HfGeO4(001)/BaS3(001) interface | r²SCAN+rVV10 with HSE06 band edges | valence-band edge of the film above that of the substrate: -2.41 eV | conduction-band edge of the film above that of the substrate: 1.38 eV
PtNiSi2 (P2_1/m) | r2SCAN | second-order elastic constant C11: 307 GPa | second-order elastic constant C12: 153 GPa | second-order elastic constant C13: 125 GPa | second-order elastic constant C22: 263 GPa | second-order elastic constant C23: 148 GPa | second-order elastic constant C33: 272 GPa
PuCl4F (I4/m) | r²SCAN+rVV10 | bulk modulus divided by modulus of rigidity: 1.51 | longitudinal acoustic velocity: 2.73 km/s | v_t: 1.62 km/s | average sound speed v_avg: 1.79 km/s | Debye temperature: 178 K | minimum lattice thermal conductivity: 0.37 W m-1 K-1
Sr3BaSi2 (Pmc2_1) | GW (G₀W₀@r²SCAN) | calculated band gap E_g: 0.64 eV
HgLi2GeO4 (I-42m) | r²SCAN+rVV10 | mass density: 6.30 g/cm³ | cohesive energy (E_coh): 4.12 eV atom⁻¹
AlAu3Pd4 (I4/mmm), (114) slab | RPBE (remark: on (114), next to Al and Pd) | DFT-RPBE O2 dissociation barrier relative to the adsorbed molecule: 0.171 eV
VB2 (vanadium diboride), film, in (10-11) orientation,, ~8 Å thick, outermost V replaced by Ta | r2SCAN | workfunction: 4.32 eV
TmEr3Li4S8 (R-3m) | r2SCAN | in-plane electron effective mass m*_ab: 0.46 m0 | c-axis electron effective mass: 0.58 m0
ZnHg3Mg4Li8P8 (Pm) | r2SCAN | E_form: -0.58 eV atom⁻¹
Mn3Cr (P-4m2) | r2SCAN | CIELAB lightness L*: 75 | a*: 0.00 | b* coordinate in CIELAB colour space: -1 | metric chroma C*_ab: 1
ZnAl2Te4 (I-4), In on Zn's site | r²SCAN+rVV10 with HSE06 band edges (remark: further charges may be stable) | emission FWHM at 300 K for hole capture in charge state -1: 0.42 eV
half-Heusler SnPdHf | HSE06 with spin–orbit coupling | intrinsic Seebeck coefficient at 300 K with DOS scattering: -434 μV K⁻¹ | intrinsic Seebeck coefficient at 600 K with DOS scattering: -205 μV K⁻¹ | intrinsic Seebeck coefficient at 900 K with DOS scattering: -132 μV K⁻¹
InHgAsSe (R3m) | r²SCAN+rVV10 | shear modulus of elasticity: 20.6 GPa | elastic modulus: 55.0 GPa | Poisson's ratio (μ): 0.34 | mass density: 6.83 g/cm³ | bulk modulus: 56.0 GPa | universal elastic anisotropy index: 1.0
RuAg2Br6 (R-3) | r²SCAN+rVV10 | Ag atomic magnetic moment μ(Ag): 0.09 μB | Ru atomic magnetic moment μ(Ru): 1.08 μB | Br atomic magnetic moment μ(Br): 0.07 μB
Np3PtK2O12 (R-3m) | r²SCAN+U | energy above the ground-state hull: 75 meV/atom | mass density: 6.26 g/cm³
GeAsSe(001)/CaWO4(001) interface | r²SCAN+rVV10 with HSE06 band edges | valence-band edge of the film above that of the substrate: 2.22 eV | conduction-band edge of the film above that of the substrate: -1.08 eV
Ti3Hf4N7 (R3m) | r²SCAN+SOC (remark: doubtful: it includes the strain energy of another functional's geometry) | E_form: -1.88 eV atom⁻¹
Al4CO4 (aluminium tetraoxycarbide) (Cmc2_1), +0.5% uniaxial strain parallel to [001] | r2SCAN | longest C–neighbour distance in the first coordination sphere: 1.955 Å | mean lateral strain ε_lat: -0.145 %
BaSBr (Immm) | PBEsol | lowest optical phonon frequency at Γ (imaginary shown as negative): 49.18 1/cm
SnScAgSe3 (Pnma) | r²SCAN+rVV10 | electron DOS effective mass: 2.1 m0 | CB effective density of states at 300 K: 7.5e+19 per cm³ | energy separation to the next conduction band: 0.00 eV | effective hole mass: 1.1 m0 | m*_DOS,h: 2.0 m0 | N_v at 300 K: 7.2e+19 per cm³
Ga2Ni3Ca (P6/mmm) | r2SCAN | cell volume per atom: 14.8 Å^3/atom
Ba2Pd7 (R-3m) | r2SCAN | shear modulus of elasticity: 33.7 GPa | elastic modulus: 90.7 GPa | Poisson's ratio (μ): 0.35 | mass density: 9.38 g/cm³ | bulk modulus: 97.9 GPa | universal elastic anisotropy index: 0.21
PaCe2O6 (P-3m1) | r2SCAN | cell volume per atom: 13.7 Å^3/atom
β-gallium sesquiselenide, at a temperature of 600 K | r2SCAN | frequency at 50% cumulative lattice thermal conductivity: 36 1/cm | frequency at 90% cumulative lattice thermal conductivity: 82 1/cm
WZrO5 (P2_1/c) | r²SCAN+rVV10 | calculated smallest direct band-gap energy E_g,dir: 3.27 eV
CrNb4N5 (I4/m), (100) slab, film thickness 6.9 Å | PBEsol | workfunction: 3.33 eV
Y3PrS6 (P2_1/m), at a temperature of 600 K | r2SCAN | phonon thermal conductivity (κ_ph): 1.8 W m-1 K-1 | k_L (no isotope scattering): 1.8 W m-1 K-1 | lattice thermal conductivity at a grain size of 100 nm: 1.5 W m-1 K-1 | thermal diffusivity due to phonons: 1.1 mm²/s | isochoric heat capacity per unit volume: 1.70 MJ/(m³ K) | C_v-weighted anharmonic phonon linewidth as % of frequency: 3.4
amorphous Ca–Mg–Si–O (10 at.% Ca, 10 at.% Mg, 20 at.% Si and 60 at.% O), Cu at the Mg position, averaged over sites, Fermi level at the valence band maximum, referenced to fcc Cu and hcp Mg | r2SCAN (remark: the same calculation in HSE06 failed its lab check; a learned potential made the glass) | formation energy in charge state +1: 4.86 eV | formation energy in charge state 0: 4.73 eV | formation energy in charge state -1: 6.94 eV
marrite (PbAgAsS3), Cl at the S position (3-fold site), site fraction 1/12 | r2SCAN | calculated E_LUMO − E_HOMO: 0.000 eV
CaAg3Ge (P4mm) | HSE06 | lowest optical phonon frequency at Γ (imaginary shown as negative): 69.61 1/cm
Ruddlesden-Popper Zr2Ba3S7 (P4_2/mnm) | r²SCAN+rVV10 | energy above the ground-state hull: 0.0 meV/atom | cohesive energy (E_coh): 5.56 eV atom⁻¹ | mass density: 4.26 g/cm³
delta-InNi, (210) slab, treated as non-magnetic | r2SCAN | workfunction: 4.21 eV